First-principles data

compound; symmetry; case; functional; volume [Å^3/atom]
tetragonal lutetium copper oxide (Lu2CuO4); I4/mmm; -; r2SCAN+U; 12
Pd2Cu5; C2/c; -; EAM (force field); 13
monoclinic LaAsN2; P21/c; -; DFT (r2SCAN); 16
orthorhombic indium aluminum nitride (InAl4N5); Pna21; -; hybrid DFT (HSE06); 11
monoclinic mercury zinc oxide (HgZn2O3); C2/c; -; r2SCAN+rVV10; 14
monoclinic InGaB2As4; Cm; -; PET-MAD-S 1.6 (machine-learned potential); 19
trigonal strontium magnesium hydride (SrMg2H6); P-31m; -; DFT-PBEsol; 13
Hf0.75Zr0.25VSi; P4/nmm; random alloy; DFT (r2SCAN); 16